First-principles data

## potassium metaaluminate (Ima2)
r²SCAN+rVV10 results
unit cell volume (Z = 4): 227.7 Å³

## alpha-stannous sulfide (Pnma)
PBEsol results
remark: doubtful: it relaxed to a cell whose proportions differ from the given one's by over 8%
volume of the conventional unit cell (8 atoms): 187.5 Å³